{"formula": "O₆Si₂Ti", "sg": "C2/c", "case": "conduction-band electrons", "xc": "HSE06 + SOC", "remark": "The electrons are so heavy that they may hop rather than move in bands, which the calculation assumes", "Seebeck coefficient α for a doping density of 1e+18/cm³ at 600 K [uV/K]": -826, "Seebeck coefficient α for a doping density of 1e+19/cm³ at 600 K [uV/K]": -628, "Seebeck coefficient α for a doping density of 1e+20/cm³ at 600 K [uV/K]": -429, "Seebeck coefficient α for a doping density of 1e+21/cm³ at 600 K [uV/K]": -230}
{"formula": "MgCd2S3", "sg": "Cmc21", "case": "holes", "xc": "r2SCAN + SOC", "Seebeck coefficient α for a doping density of 1e+18/cm³ at 600 K [uV/K]": 719, "Seebeck coefficient α for a doping density of 1e+19/cm³ at 600 K [uV/K]": 521, "Seebeck coefficient α for a doping density of 1e+20/cm³ at 600 K [uV/K]": 326, "Seebeck coefficient α for a doping density of 1e+21/cm³ at 600 K [uV/K]": 146}
{"formula": "Sr3MoO6", "sg": "P21/c", "case": "holes", "xc": "HSE06 + SOC", "remark": "The holes are so heavy that they may hop rather than move in bands, which the calculation assumes", "Seebeck coefficient α for a doping density of 1e+18/cm³ at 600 K [uV/K]": 814, "Seebeck coefficient α for a doping density of 1e+19/cm³ at 600 K [uV/K]": 616, "Seebeck coefficient α for a doping density of 1e+20/cm³ at 600 K [uV/K]": 418, "Seebeck coefficient α for a doping density of 1e+21/cm³ at 600 K [uV/K]": 217}
{"formula": "CaHfGe2O7", "sg": "C2", "case": "electrons", "xc": "HSE06 + SOC", "Seebeck coefficient α for a doping density of 1e+18/cm³ at 600 K [uV/K]": -482, "Seebeck coefficient α for a doping density of 1e+19/cm³ at 600 K [uV/K]": -287, "Seebeck coefficient α for a doping density of 1e+20/cm³ at 600 K [uV/K]": -116}
{"formula": "BaGaO₅Ta", "sg": "C2/c", "case": "conduction-band electrons", "xc": "HSE06 + SOC", "Seebeck coefficient α for a doping density of 1e+18/cm³ at 600 K [uV/K]": -582, "Seebeck coefficient α for a doping density of 1e+19/cm³ at 600 K [uV/K]": -386, "Seebeck coefficient α for a doping density of 1e+20/cm³ at 600 K [uV/K]": -208, "Seebeck coefficient α for a doping density of 1e+21/cm³ at 600 K [uV/K]": -96}
{"formula": "F₆GaInMg", "sg": "P312", "case": "p-type transport", "xc": "r2SCAN + SOC", "Seebeck coefficient α for a doping density of 1e+18/cm³ at 600 K [uV/K]": 719, "Seebeck coefficient α for a doping density of 1e+19/cm³ at 600 K [uV/K]": 521, "Seebeck coefficient α for a doping density of 1e+20/cm³ at 600 K [uV/K]": 326, "Seebeck coefficient α for a doping density of 1e+21/cm³ at 600 K [uV/K]": 150}
{"formula": "BaHI", "sg": "P4/nmm", "case": "holes", "xc": "r2SCAN + SOC", "Seebeck coefficient α for a doping density of 1e+18/cm³ at 600 K [uV/K]": 562, "Seebeck coefficient α for a doping density of 1e+19/cm³ at 600 K [uV/K]": 365, "Seebeck coefficient α for a doping density of 1e+20/cm³ at 600 K [uV/K]": 187, "Seebeck coefficient α for a doping density of 1e+21/cm³ at 600 K [uV/K]": 92}
{"formula": "Mo3Te2S4", "sg": "P3m1", "case": "electrons", "xc": "r2SCAN + SOC", "remark": "The undoped crystal's own electrons and holes change the coefficient by 10 μV/K or more up to 10²⁰ per cm³ at 300 K, up to 10²⁰ at 600 K and up to 10²¹ at 900 K, and the second set's often at heavier doping and lower temperature too. Those values, of which some even have their sign reversed, hang on the overlap, and on giving electrons and holes the same relaxation time. r2SCAN can close a real gap. HSE06 gives these bands no gap", "Seebeck coefficient α for a doping density of 1e+18/cm³ at 600 K [uV/K]": 0, "Seebeck coefficient α for a doping density of 1e+20/cm³ at 600 K [uV/K]": -13, "Seebeck coefficient α for a doping density of 1e+21/cm³ at 600 K [uV/K]": -44}
{"formula": "AsNSr₂Zn", "sg": "P2₁/m", "case": "conduction-band electrons", "xc": "r2SCAN + SOC", "remark": "The undoped crystal's own electrons and holes change the coefficient by 10 μV/K or more up to 10¹⁸ per cm³ at 900 K, and the second set's often at heavier doping and lower temperature too. Those values hang on the gap, and on giving electrons and holes the same relaxation time. r2SCAN usually makes a gap too narrow", "Seebeck coefficient α for a doping density of 1e+18/cm³ at 600 K [uV/K]": -676, "Seebeck coefficient α for a doping density of 1e+19/cm³ at 600 K [uV/K]": -478, "Seebeck coefficient α for a doping density of 1e+20/cm³ at 600 K [uV/K]": -282, "Seebeck coefficient α for a doping density of 1e+21/cm³ at 600 K [uV/K]": -106}
{"formula": "Mg₃MoO₆", "sg": "R3", "case": "p-type transport", "xc": "r2SCAN + SOC", "Seebeck coefficient α for a doping density of 1e+18/cm³ at 600 K [uV/K]": 828, "Seebeck coefficient α for a doping density of 1e+19/cm³ at 600 K [uV/K]": 629, "Seebeck coefficient α for a doping density of 1e+20/cm³ at 600 K [uV/K]": 432, "Seebeck coefficient α for a doping density of 1e+21/cm³ at 600 K [uV/K]": 242}
{"formula": "diopside-type CaGe₂MgO₆", "case": "p-type transport", "xc": "HSE06 + SOC", "Seebeck coefficient α for a doping density of 1e+18/cm³ at 600 K [uV/K]": 757, "Seebeck coefficient α for a doping density of 1e+19/cm³ at 600 K [uV/K]": 559, "Seebeck coefficient α for a doping density of 1e+20/cm³ at 600 K [uV/K]": 361, "Seebeck coefficient α for a doping density of 1e+21/cm³ at 600 K [uV/K]": 170}
{"formula": "palmierite-type strontium orthovanadate", "case": "p-type transport", "xc": "r2SCAN + SOC", "Seebeck coefficient α for a doping density of 1e+18/cm³ at 600 K [uV/K]": 827, "Seebeck coefficient α for a doping density of 1e+19/cm³ at 600 K [uV/K]": 629, "Seebeck coefficient α for a doping density of 1e+20/cm³ at 600 K [uV/K]": 430, "Seebeck coefficient α for a doping density of 1e+21/cm³ at 600 K [uV/K]": 232}
{"formula": "ordered Sn₀.₂₅Ge₀.₇₅Te", "sg": "Pmn2₁", "case": "p-type transport", "xc": "r2SCAN + SOC", "remark": "The undoped crystal's own electrons and holes change the coefficient by 10 μV/K or more up to 10¹⁸ per cm³ at 600 K and up to 10¹⁹ at 900 K, and the second set's often at heavier doping and lower temperature too. Those values hang on the gap, and on giving electrons and holes the same relaxation time. r2SCAN usually makes a gap too narrow. HSE06 gives these bands a gap of 0.64 eV", "Seebeck coefficient α for a doping density of 1e+18/cm³ at 600 K [uV/K]": 455, "Seebeck coefficient α for a doping density of 1e+19/cm³ at 600 K [uV/K]": 384, "Seebeck coefficient α for a doping density of 1e+20/cm³ at 600 K [uV/K]": 208, "Seebeck coefficient α for a doping density of 1e+21/cm³ at 600 K [uV/K]": 80}
{"formula": "Zn₃(BO₃)₂ (trizinc diborate)", "sg": "P-1", "case": "p-type transport", "xc": "r2SCAN + SOC", "Seebeck coefficient α for a doping density of 1e+18/cm³ at 600 K [uV/K]": 745, "Seebeck coefficient α for a doping density of 1e+19/cm³ at 600 K [uV/K]": 546, "Seebeck coefficient α for a doping density of 1e+20/cm³ at 600 K [uV/K]": 348, "Seebeck coefficient α for a doping density of 1e+21/cm³ at 600 K [uV/K]": 149}
{"formula": "BiTeCl", "sg": "P63mc", "case": "holes", "xc": "HSE06 + SOC", "Seebeck coefficient α for a doping density of 1e+18/cm³ at 600 K [uV/K]": 484, "Seebeck coefficient α for a doping density of 1e+19/cm³ at 600 K [uV/K]": 290, "Seebeck coefficient α for a doping density of 1e+20/cm³ at 600 K [uV/K]": 130, "Seebeck coefficient α for a doping density of 1e+21/cm³ at 600 K [uV/K]": 68}
{"formula": "O₇STe₂", "sg": "Pmn2₁", "case": "conduction-band electrons", "xc": "r2SCAN + SOC", "Seebeck coefficient α for a doping density of 1e+18/cm³ at 600 K [uV/K]": -742, "Seebeck coefficient α for a doping density of 1e+19/cm³ at 600 K [uV/K]": -544, "Seebeck coefficient α for a doping density of 1e+20/cm³ at 600 K [uV/K]": -346, "Seebeck coefficient α for a doping density of 1e+21/cm³ at 600 K [uV/K]": -155}
{"formula": "As₂Ge₃P", "sg": "C2/m", "case": "p-type transport", "xc": "r2SCAN + SOC", "remark": "The undoped crystal's own electrons and holes change the coefficient by 10 μV/K or more up to 10¹⁸ per cm³ at 600 K and up to 10¹⁹ at 900 K, and the second set's often at heavier doping and lower temperature too. Those values hang on the gap, and on giving electrons and holes the same relaxation time. r2SCAN usually makes a gap too narrow. HSE06 gives these bands a gap of 0.98 eV", "Seebeck coefficient α for a doping density of 1e+18/cm³ at 600 K [uV/K]": 530, "Seebeck coefficient α for a doping density of 1e+19/cm³ at 600 K [uV/K]": 347, "Seebeck coefficient α for a doping density of 1e+20/cm³ at 600 K [uV/K]": 161, "Seebeck coefficient α for a doping density of 1e+21/cm³ at 600 K [uV/K]": 32}
{"formula": "LaPdP", "sg": "P63/mmc", "case": "electrons", "xc": "r2SCAN + SOC", "remark": "The undoped crystal's own electrons and holes change the coefficient by 10 μV/K or more up to 10²¹ per cm³ at 300 K, up to 10²¹ at 600 K and up to 10²¹ at 900 K, and the second set's often at heavier doping and lower temperature too. Those values hang on the overlap, and on giving electrons and holes the same relaxation time. r2SCAN can close a real gap. HSE06 gives these bands no gap", "Seebeck coefficient α for a doping density of 1e+19/cm³ at 600 K [uV/K]": -7, "Seebeck coefficient α for a doping density of 1e+21/cm³ at 600 K [uV/K]": -22}
{"formula": "ordered Hg₀.₅Zn₀.₅Te", "sg": "Pmn2₁", "case": "p-type transport", "xc": "HSE06 + SOC", "Seebeck coefficient α for a doping density of 1e+18/cm³ at 600 K [uV/K]": 481, "Seebeck coefficient α for a doping density of 1e+19/cm³ at 600 K [uV/K]": 291, "Seebeck coefficient α for a doping density of 1e+20/cm³ at 600 K [uV/K]": 143, "Seebeck coefficient α for a doping density of 1e+21/cm³ at 600 K [uV/K]": 52}
{"formula": "orthorhombic perovskite sodium magnesium trifluoride", "case": "conduction-band electrons", "xc": "r2SCAN + SOC", "Seebeck coefficient α for a doping density of 1e+18/cm³ at 600 K [uV/K]": -506, "Seebeck coefficient α for a doping density of 1e+19/cm³ at 600 K [uV/K]": -310, "Seebeck coefficient α for a doping density of 1e+20/cm³ at 600 K [uV/K]": -133}
{"formula": "Ba3(BO3)2", "sg": "R-3c", "case": "holes", "xc": "r2SCAN + SOC", "remark": "The holes are so heavy that they may hop rather than move in bands, which the calculation assumes", "Seebeck coefficient α for a doping density of 1e+18/cm³ at 600 K [uV/K]": 920, "Seebeck coefficient α for a doping density of 1e+19/cm³ at 600 K [uV/K]": 722, "Seebeck coefficient α for a doping density of 1e+20/cm³ at 600 K [uV/K]": 523, "Seebeck coefficient α for a doping density of 1e+21/cm³ at 600 K [uV/K]": 324}
{"formula": "AgCu3In4Te8", "sg": "P1", "case": "electrons", "xc": "r2SCAN + SOC", "remark": "The undoped crystal's own electrons and holes change the coefficient by 10 μV/K or more up to 10¹⁸ per cm³ at 600 K and up to 10¹⁸ at 900 K, and the second set's often at heavier doping and lower temperature too. Those values hang on the gap, and on giving electrons and holes the same relaxation time. r2SCAN usually makes a gap too narrow. HSE06 gives these bands a gap of 0.75 eV", "Seebeck coefficient α for a doping density of 1e+18/cm³ at 600 K [uV/K]": -214, "Seebeck coefficient α for a doping density of 1e+19/cm³ at 600 K [uV/K]": -109, "Seebeck coefficient α for a doping density of 1e+20/cm³ at 600 K [uV/K]": -100}
{"formula": "KAgSe", "sg": "P4/nmm", "case": "electrons", "xc": "r2SCAN + SOC", "remark": "The undoped crystal's own electrons and holes change the coefficient by 10 μV/K or more up to 10¹⁸ per cm³ at 900 K, and the second set's often at heavier doping and lower temperature too. Those values hang on the gap, and on giving electrons and holes the same relaxation time. r2SCAN usually makes a gap too narrow. HSE06 gives these bands a gap of 1.34 eV", "Seebeck coefficient α for a doping density of 1e+18/cm³ at 600 K [uV/K]": -377, "Seebeck coefficient α for a doping density of 1e+19/cm³ at 600 K [uV/K]": -191, "Seebeck coefficient α for a doping density of 1e+20/cm³ at 600 K [uV/K]": -64}
{"formula": "CaSn₄Te₅", "sg": "Immm", "case": "conduction-band electrons", "xc": "r2SCAN + SOC", "remark": "The undoped crystal's own electrons and holes change the coefficient by 10 μV/K or more up to 10¹⁸ per cm³ at 600 K and up to 10¹⁹ at 900 K, and the second set's often at heavier doping and lower temperature too. Those values, of which some even have their sign reversed, hang on the gap, and on giving electrons and holes the same relaxation time. r2SCAN usually makes a gap too narrow. HSE06 gives these bands a gap of 0.40 eV", "Seebeck coefficient α for a doping density of 1e+18/cm³ at 600 K [uV/K]": -212, "Seebeck coefficient α for a doping density of 1e+19/cm³ at 600 K [uV/K]": -316, "Seebeck coefficient α for a doping density of 1e+20/cm³ at 600 K [uV/K]": -172, "Seebeck coefficient α for a doping density of 1e+21/cm³ at 600 K [uV/K]": -88}
{"formula": "Ba₂GeS₅Y", "sg": "Cmc2₁", "case": "p-type transport", "xc": "HSE06 + SOC", "Seebeck coefficient α for a doping density of 1e+18/cm³ at 600 K [uV/K]": 0, "Seebeck coefficient α for a doping density of 1e+19/cm³ at 600 K [uV/K]": 0, "Seebeck coefficient α for a doping density of 1e+20/cm³ at 600 K [uV/K]": -1, "Seebeck coefficient α for a doping density of 1e+21/cm³ at 600 K [uV/K]": -3}
{"formula": "BiCl₆Tl₃", "sg": "P4₂/m", "case": "p-type transport", "xc": "r2SCAN + SOC", "Seebeck coefficient α for a doping density of 1e+18/cm³ at 600 K [uV/K]": 657, "Seebeck coefficient α for a doping density of 1e+19/cm³ at 600 K [uV/K]": 459, "Seebeck coefficient α for a doping density of 1e+20/cm³ at 600 K [uV/K]": 266, "Seebeck coefficient α for a doping density of 1e+21/cm³ at 600 K [uV/K]": 98}
{"formula": "CsAuF4", "sg": "Immm", "case": "holes", "xc": "r2SCAN + SOC", "Seebeck coefficient α for a doping density of 1e+18/cm³ at 600 K [uV/K]": 744, "Seebeck coefficient α for a doping density of 1e+19/cm³ at 600 K [uV/K]": 546, "Seebeck coefficient α for a doping density of 1e+20/cm³ at 600 K [uV/K]": 347, "Seebeck coefficient α for a doping density of 1e+21/cm³ at 600 K [uV/K]": 148}
{"formula": "RbSc₅Te₈", "sg": "C2/m", "case": "conduction-band electrons", "xc": "r2SCAN + SOC", "remark": "The undoped crystal's own electrons and holes change the coefficient by 10 μV/K or more up to 10¹⁹ per cm³ at 600 K and up to 10²⁰ at 900 K, and the second set's often at heavier doping and lower temperature too. Those values, of which some even have their sign reversed, hang on the gap, and on giving electrons and holes the same relaxation time. r2SCAN usually makes a gap too narrow. HSE06 gives these bands a gap of 0.71 eV", "Seebeck coefficient α for a doping density of 1e+18/cm³ at 600 K [uV/K]": 31, "Seebeck coefficient α for a doping density of 1e+19/cm³ at 600 K [uV/K]": -378, "Seebeck coefficient α for a doping density of 1e+20/cm³ at 600 K [uV/K]": -262, "Seebeck coefficient α for a doping density of 1e+21/cm³ at 600 K [uV/K]": -88}
{"formula": "BaSn2S5", "sg": "Pccn", "case": "electrons", "xc": "HSE06 + SOC", "Seebeck coefficient α for a doping density of 1e+18/cm³ at 600 K [uV/K]": -493, "Seebeck coefficient α for a doping density of 1e+19/cm³ at 600 K [uV/K]": -300, "Seebeck coefficient α for a doping density of 1e+20/cm³ at 600 K [uV/K]": -143, "Seebeck coefficient α for a doping density of 1e+21/cm³ at 600 K [uV/K]": -77}
{"formula": "Sn3GeO8", "sg": "Immm", "case": "holes", "xc": "r2SCAN + SOC", "Seebeck coefficient α for a doping density of 1e+18/cm³ at 600 K [uV/K]": 641, "Seebeck coefficient α for a doping density of 1e+19/cm³ at 600 K [uV/K]": 443, "Seebeck coefficient α for a doping density of 1e+20/cm³ at 600 K [uV/K]": 251, "Seebeck coefficient α for a doping density of 1e+21/cm³ at 600 K [uV/K]": 98}
{"formula": "AsBaFZn", "sg": "P4/nmm", "case": "p-type transport", "xc": "HSE06 + SOC", "Seebeck coefficient α for a doping density of 1e+18/cm³ at 600 K [uV/K]": 592, "Seebeck coefficient α for a doping density of 1e+19/cm³ at 600 K [uV/K]": 396, "Seebeck coefficient α for a doping density of 1e+20/cm³ at 600 K [uV/K]": 212, "Seebeck coefficient α for a doping density of 1e+21/cm³ at 600 K [uV/K]": 77}
{"formula": "Na₂O₁₀UW₂", "sg": "P-1", "case": "p-type transport", "xc": "r2SCAN + SOC", "Seebeck coefficient α for a doping density of 1e+18/cm³ at 600 K [uV/K]": 716, "Seebeck coefficient α for a doping density of 1e+19/cm³ at 600 K [uV/K]": 517, "Seebeck coefficient α for a doping density of 1e+20/cm³ at 600 K [uV/K]": 319, "Seebeck coefficient α for a doping density of 1e+21/cm³ at 600 K [uV/K]": 122}